Calculated properties

TaZn3 in Pm-3m was studied in r²SCAN, where its magnetic moment equals 0.00 μB/formula unit.

BiMnTe2I in #160 was studied in r2SCAN+rVV10, where its total spin moment equals 0.00 μB per formula unit.

Within HSE, YPt2In in #194 is found to have a net magnetic moment of 0.00 μB per formula unit.

LiCu3O2 in #72 was studied in r²SCAN, where its total spin moment per formula unit equals 0.00 μB.

Within HSE, stannite Cu2ZnSiTe4 is found to have a magnetic moment per formula unit of 0.00 μB.

Within r²SCAN, Heusler NbCo2Al in Fm-3m is found to have a total spin moment of 2.0 μB/formula unit.

Fe7Pb in #139 was studied in r²SCAN (remark: another spin order may be lower), where its magnetic moment equals 18.65 μB per formula unit.

Within GGA-PBEsol, BiFeAl2O6 in #146 (remark: not the ground state) is found to have a net magnetic moment of 5.0 μB per formula unit.

Within r²SCAN, Hf3Pt3Sb4 in I-43d is found to have a net magnetic moment per formula unit of 0.00 μB.

Ti2OF5 in #44 was studied in PBEsol+U, where its net magnetic moment equals 1.00 μB per formula unit.

Hf3TaMn4 in P4/mmm was studied in DFT-LDA (remark: doubtful), where its magnetic moment equals 0.00 μB per formula unit.

Within vdW-DF-cx, FePd2Au in #166 (remark: another spin order may be lower) is found to have a total magnetic moment of 3.59 μB per formula unit.